Computed values

- tetragonal Ca₂MgNi₂ in No. 127, neutral Mg vacancy defect (Vac_Mg), 30-atom cell, from the pure elements: MACE-MPA-0 (machine-learned potential) ΔEf 1.08 eV
- trigonal Cs₂Y₂S₃Te in No. 156, neutral S vacancy defect (Vac_S) (site 1 of 3), 32-atom cell, from the pure elements: HSE06 (remark: doubtful: it includes the strain energy of another functional's geometry) ΔEf 5.01 eV
- orthorhombic Hf₂ZrRhAu₂Al₃ in No. 38, neutral Hf on the Au site (Hf_Au), 36-atom cell, from the pure elements: PBEsol ΔEf 3.27 eV
- orthorhombic TbPd₃Au₂ in No. 65, neutral Pd vacancy defect (Vac_Pd), Pd-rich: r2SCAN ΔEf 1.18 eV
- trigonal KNiAu₃C₆N₆ in No. 149, neutral H at an interstitial site (Hᵢ), 34-atom cell, from the pure elements: PET-OMat-S (machine-learned potential) ΔEf 0.25 eV
- Zr3Nb3C2N4 in P4mm, neutral Zr vacancy (site 3 of 3), 48-atom cell, from the pure elements: r2SCAN ΔEf 3.41 eV
- monoclinic In₇GaAs₅Sb₃ in No. 6, neutral As vacancy defect (Vac_As) (site 5 of 5), 32-atom cell, from the pure elements: r2SCAN ΔEf 2.62 eV
- orthorhombic Mn₃FeNi₁₂ in No. 65, neutral Fe on the Mn site (Fe_Mn) (site 2 of 2), 32-atom cell, from the pure elements: r2SCAN ΔEf 0.23 eV
- monoclinic Cd₂Zn₃S₂Se₃ in No. 8, neutral Zn vacancy defect (Vac_Zn) (next to 3 S and 1 Se), 30-atom cell, from the pure elements: AM05 (remark: doubtful: it includes the strain energy of another functional's geometry) ΔEf 3.53 eV
- BaAgSeF in P4/nmm, neutral Se vacancy, Se-rich: r2SCAN ΔEf 2.62 eV
- trigonal CdZn₇S₆Se₂ in No. 156, neutral Li at an interstitial site (Liᵢ), 48-atom cell, from the pure elements: HSE06 (remark: doubtful: it includes the strain energy of another functional's geometry) ΔEf 1.19 eV
- orthorhombic SrSc₂S₄ in No. 62, neutral S vacancy defect (Vac_S), site 4c at 0.38 0.25 0.53, S-rich: r2SCAN ΔEf 4.30 eV